We ran r2SCAN+rVV10 on amorphous Zn$_{0.5}$Ge$_{0.26}$Si$_{0.24}$O$_{1.5}$ (remark: a learned potential made the glass; this method failed its lab check; its conductivities tend to be low) and found that its thermal conductivity at 100 K from Allen-Feldman theory is 0.398 W m⁻¹ K⁻¹, its thermal conductivity at 150 K from Allen-Feldman theory is 0.511 W m⁻¹ K⁻¹, its thermal conductivity at 200 K from Allen-Feldman theory is 0.583 W m⁻¹ K⁻¹, its thermal conductivity at 250 K from Allen-Feldman theory is 0.631 W m⁻¹ K⁻¹, its thermal conductivity at 400 K from Allen-Feldman theory is 0.709 W m⁻¹ K⁻¹ and its thermal conductivity at 500 K from Allen-Feldman theory is 0.735 W m⁻¹ K⁻¹.
When Y$_2$Ag$_5$Al$_5$ in Pmmm is calculated with r2SCAN, the modulus of rigidity (G) is 58.2 GPa, the tensile modulus is 146 GPa, the Poisson ratio (ν) is 0.25, the calculated density is 6.27 g/cm^3, the modulus of hydrostatic compression is 99.1 GPa and the universal anisotropy is 0.02.
We ran r2SCAN on Ba$_5$SrTi$_4$O$_{14}$ in Amm2 (P = 3 GPa) (remark: doubtful) and found that its directionally averaged hole effective mass (harmonic mean) is 1.404 m_e.
We ran r2SCAN on Zr$_2$GeC MAX phase and found that its Zr 4d PDOS per atom integrated over occupied states is 2.9, its Ge 4s PDOS per atom integrated over occupied states is 1.5, its E$_F$-referenced center of mass of the occupied Ge 4s partial DOS is -8.62 eV, its Ge 4p PDOS per atom integrated over occupied states is 2.8, its E$_F$-referenced center of mass of the occupied Ge 4p partial DOS is -2.68 eV and its C 2p PDOS per atom integrated over occupied states is 3.3.
We ran r2SCAN+rVV10 with HSE06 band edges on V$_{\mathrm{Ca}}$ in Ca$_2$Sb in I4/mmm (4c site (0, 0.5, 0), most favorable growth conditions for this defect) (remark: further charges may be stable) and found that its ΔE$_f$(q = 0) with the Fermi energy at the VBM is 0.92 eV.
When spinel magnesium thiochromite is calculated with HSE06, the calculated E$_g$^dir is 2.87 eV.
When silicon monosulfide in Cmc2$_1$ (under uniaxial strain of +1.5% in the [100] direction) is calculated with HSE06+D3(BJ) (remark: doubtful: the cells may differ in a second way, such as a distortion that only some of them made, so their differences needn't come from the stated change), the calculated smallest valence-to-conduction band gap at the same k-point is 0.780 eV.
When TiGa$_3$ in I4/mmm is calculated with r2SCAN, the C11 is 223 GPa, the C12 is 69.7 GPa, the C13 is 53.7 GPa, the C33 is 211 GPa, the C44 is 72.1 GPa and the C66 is 89.6 GPa.
We ran r2SCAN on the (001) surface of CoRh$_2$Se$_4$ in C2/m (outermost layer a half-occupied layer of Rh, subsurface Se) and found that its mean surface excess energy per unit area is 0.94 J m⁻² and its mean direction-averaged surface stress (tensile positive) is 1.3 N/m.
We ran r2SCAN on BaCu2Sn2 in I4/mmm and found that its electric field gradient (EFG) V$_{zz}$ at barium nuclei is 0.53 ×10²¹ V/m², its η$_Q$(Ba) is 0.00, its size of the Ba NMR quadrupolar coupling C$_Q$ is 3.02 MHz, its highest Ba NQR frequency is 1.51 MHz, its electric field gradient (EFG) V$_{zz}$ at copper nuclei is -0.71 ×10²¹ V/m² and its η$_Q$(Cu) is 0.00.
When P$_{\mathrm{Sc}}$ in amorphous O-Sc (40 at.% Sc, balance O) (site-averaged) is calculated with HSE06 (remark: this method failed its lab check; a learned potential made the glass), the transition level ε(2+/0) measured from the VBM is 3.65 eV and the transition level ε(2+/0) measured down from the CBM is 1.84 eV.
When ScTaO4 in I-4m2 is calculated with OFR2, the directionally averaged hole effective mass (harmonic mean) is 1.778 m_e.
We ran LDA on LaTi$_2$Ge$_4$ in I4/mmm and found that its volume is 17.7 Å³ per atom.
When Sr$_2$PdAu$_2$ in C2/m is calculated with r2SCAN, the R(450 nm) is 39 %, the R(550 nm) is 43 %, the R(633 nm) is 45 % and the R(650 nm) is 45 %.
We ran HSE06 on the O 1s core level of perovskite YVO$_3$ in Pnma and found that its binding energy below the valence band edge is 528.32 eV.
We ran PBEsol on MgNbAl$_4$ in F$\bar{4}$3m and found that its minimum optical phonon frequency ω$_{min}$ at the Γ point (imaginary modes negative) is 99.23 cm-1.
We ran r2SCAN on Y$_4$CoCu$_3$ in Pmm2 and found that its product of resistivity and electron mean free path along the least favourable axis is 37.6 ×10⁻¹⁶ Ω m² and its current spin polarisation P is 18 %.
We ran HSE06 + SOC on electrons in potassium lutetium sulfide in R$\bar{3}$m and found that its thermopower at 900 K for a doping level of 1e+18 cm⁻³ is -675 μV/K, its thermopower at 900 K for a doping level of 1e+19 cm⁻³ is -477 μV/K, its thermopower at 900 K for a doping level of 1e+20 cm⁻³ is -283 μV/K and its thermopower at 900 K for a doping level of 1e+21 cm⁻³ is -115 μV/K.
When CaHfGe$_2$O$_7$ in C2 is calculated with r2SCAN, the optical dielectric constant is 3.36, the ionic permittivity is 13.2, the optical refractive index is 1.83, the birefringence is 0.033, the sub-gap reflectivity R is 0.086 and the electronic polarizability is 15.4 Å³ per formula unit.
When a cubic Pd$_3$Sn (100)/orthorhombic LaAsTe (001) Schottky contact is calculated with r2SCAN+rVV10 with HSE06 band edges (remark: this method failed a lab check: a barrier's change between two metals on one substrate), the n-type Schottky barrier is 0.14 eV.
When V4Mn3Ni in Pmmm is calculated with r2SCAN + SOC, the spin part of the magnetisation is 0.14 T.
We ran r2SCAN + SOC on holes in N$_2$H$_9$InP$_2$O$_8$ in Fdd2 (remark: The holes are so heavy that they may hop rather than move in bands, which the calculation assumes) and found that its thermopower at room temperature for a doping level of 1e+18 cm⁻³ is 789 μV/K, its thermopower at room temperature for a doping level of 1e+19 cm⁻³ is 590 μV/K, its thermopower at room temperature for a doping level of 1e+20 cm⁻³ is 391 μV/K and its thermopower at room temperature for a doping level of 1e+21 cm⁻³ is 187 μV/K.
When Ca2Pt2Zn15 in R-3m is calculated with r2SCAN, the imaginary part of the interband dielectric function at 3 eV is 11 and the imaginary part of the interband dielectric function at 5 eV is 5.4.
When La$_2$Rh$_4$GeSb$_3$ in P$\bar{4}$m2 is calculated with r2SCAN, the E$_{form}$ is -0.95 eV atom⁻¹.
When a sheet of Na$_2$TcI$_6$ in R$\bar{3}$ (number of layers: 2) is calculated with rVV10, the D(E) averaged from about 0.2 eV below to about 0.2 eV above E$_F$ is 1.163 states/eV per atom.
When SrGa in Cmcm is calculated with r2SCAN, the imaginary part of the interband dielectric function at 0.5 eV is 16, the imaginary part of the interband dielectric function at 0.75 eV is 17, the imaginary part of the interband dielectric function at 1 eV is 17, the imaginary part of the interband dielectric function at 1.25 eV is 18, the imaginary part of the interband dielectric function at 1.5 eV is 19 and the imaginary part of the interband dielectric function at 2 eV is 14.
We ran r2SCAN+U on MgNi$_2$TeO$_6$ in P2$_1$/c (for T = 300 K) and found that its phonon frequency below which 50% of the heat is carried is 63 cm-1 and its phonon frequency below which 90% of the heat is carried is 276 cm-1.
When Ti$_4$Fe in I4/m (P = 12 GPa) is calculated with PBEsol, the volume is 13.8 Å³ per atom.
We ran r2SCAN on CaMnOS in Cmc2$_1$ (for T = 300 K) and found that its cubic-to-harmonic force ratio in percent at classical thermal displacements is 22, its four-phonon percentage of the total scattering rate of heat-carrying phonons is 10 and its percent of lattice heat conduction due to interband phonon tunneling is 3.
We ran HSE06 on EuZnSbF in P4/nmm and found that its calculated E$_g$^dir is 0.54 eV.
When La$_3$AgAl$_3$Sn$_2$ in P$\bar{6}$2m is calculated with r2SCAN, the unscreened Drude plasma frequency ħω_p is 2.81 eV, the minimum Drude plasma frequency over polarization directions is 2.38 eV, the position of the lowest plasmon resonance is 12.73 eV, the solar absorptance of an opaque sample is 43 %, the light transmittance τ$_v$ of a 10 nm layer is 20 % and the spectral width of the hyperbolic regime is 0.00 eV.
When the (110) surface of Ti$_5$Mn$_4$Co in P4/mmm (6.2 Å slab) is calculated with r2SCAN+rVV10 (remark: doubtful), the D(E) averaged from about 0.2 eV below to about 0.2 eV above E$_F$ is 0.962 states/eV per atom, the spin polarization near the Fermi level is -31.26 % and the maximum local spin moment is 3.328 μ_B.